Simulation summary

We ran DFT-r2SCAN on YZnGa6 (space group No. 65) and found that its E_above_hull is 152 meV per atom, its atomisation energy per atom is 2.99 eV atom⁻¹, its Fermi-level density of states is 0.36 per eV per atom, its unrenormalised electronic heat capacity coefficient is 6.72 mJ/(mol K²) and its calculated density is 6.40 g/cm^3. When Sc3Nb (space group No. 139) is calculated with DFT-r2SCAN, the E_above_hull is 143 meV per atom, the atomisation energy per atom is 4.49 eV atom⁻¹, the Fermi-level density of states is 0.79 per eV per atom, the unrenormalised electronic heat capacity coefficient is 7.44 mJ/(mol K²) and the calculated density is 4.26 g/cm^3.